Computed values

Q: What does MEAM (force field) give for L12-ordered Fe<sub>3</sub>Pt (remark: without LO-TO splitting)?
A: The maximum zone-center phonon frequency (no LO-TO splitting) is 230 cm^-1.

Task: estimate the r²SCAN result for the strontium rhodium niobium oxide Sr<sub>4</sub>RhNbO<sub>8</sub> [Cmmm, orthorhombic] (remark: without LO-TO splitting).
Answer: maximum zone-center phonon frequency (no LO-TO splitting) 861 cm^-1

Task: estimate the r²SCAN+rVV10 result for AsTeS<sub>3</sub> [P2<sub>1</sub>/c, monoclinic] (remark: has imaginary modes; without LO-TO splitting).
Answer: maximum zone-center phonon frequency (no LO-TO splitting) 368 cm^-1

Q: What does MACE-MPA-0 (machine-learned potential) give for Cs<sub>2</sub>SrCaI<sub>2</sub>Br<sub>4</sub> [I4/mmm, tetragonal] (on the lattice of Cs2SrMnI2Br4) (remark: without LO-TO splitting)?
A: The maximum zone-center phonon frequency (no LO-TO splitting) is 227 cm^-1.

Q: What does GGA-PBEsol give for SrCaPt<sub>2</sub>Mg intermetallic [Imm2, orthorhombic] (on the lattice of SrCaPt2Ga) (remark: without LO-TO splitting)?
A: The maximum zone-center phonon frequency (no LO-TO splitting) is 346 cm^-1.

Task: estimate the GGA-PBEsol result for the strontium palladium germanide Sr<sub>2</sub>Pd<sub>3</sub>Ge [R-3m, rhombohedral] (remark: without LO-TO splitting).
Answer: maximum zone-center phonon frequency (no LO-TO splitting) 203 cm^-1

Q: What does GGA-PBEsol give for Hf2Mo [Cmcm] (+2% uniaxial strain along [010], other dimensions held) (remark: without LO-TO splitting)?
A: The maximum zone-center phonon frequency (no LO-TO splitting) is 180 cm^-1.

Q: What does r²SCAN+rVV10 give for the cadmium beryllium telluride CdBeTe<sub>2</sub> [Cm, monoclinic] (remark: without LO-TO splitting)?
A: The maximum zone-center phonon frequency (no LO-TO splitting) is 454 cm^-1.

Q: What does PET-OMAD-S (machine-learned potential) give for ScYAuAg intermetallic [F-43m, cubic] (remark: without LO-TO splitting)?
A: The maximum zone-center phonon frequency (no LO-TO splitting) is 186 cm^-1.

Q: What does GGA-PBEsol give for Co4Rh [I4/m] (-1% biaxial strain in the (001) plane) (remark: without LO-TO splitting)?
A: The maximum zone-center phonon frequency (no LO-TO splitting) is 255 cm^-1.

Q: What does r²SCAN give for Ag3CuF7 [Cm] (remark: without LO-TO splitting)?
A: The maximum zone-center phonon frequency (no LO-TO splitting) is 462 cm^-1.

Q: What does r²SCAN give for NiAuCu<sub>2</sub>Sn<sub>8</sub> intermetallic [I4/mmm, tetragonal] (remark: without LO-TO splitting)?
A: The maximum zone-center phonon frequency (no LO-TO splitting) is 156 cm^-1.

Task: estimate the PET-OMAD-S (machine-learned potential) result for the zirconium titanium platinum silicide ZrTiPt<sub>2</sub>Si<sub>2</sub> [P-4m2, tetragonal] (remark: without LO-TO splitting).
Answer: maximum zone-center phonon frequency (no LO-TO splitting) 355 cm^-1

Task: estimate the r²SCAN result for Ca<sub>4</sub>Cu<sub>4</sub>SbAs<sub>3</sub> [I4mm, tetragonal] (remark: without LO-TO splitting).
Answer: maximum zone-center phonon frequency (no LO-TO splitting) 226 cm^-1

Q: What does GAM give for MgO<sub>2</sub> (magnesium peroxide) [Pa-3, cubic] (remark: without LO-TO splitting)?
A: The maximum zone-center phonon frequency (no LO-TO splitting) is 855 cm^-1.

Task: estimate the PET-OMat-S (machine-learned potential) result for SrPbSSe [P4/mmm, tetragonal] (remark: without LO-TO splitting).
Answer: maximum zone-center phonon frequency (no LO-TO splitting) 177 cm^-1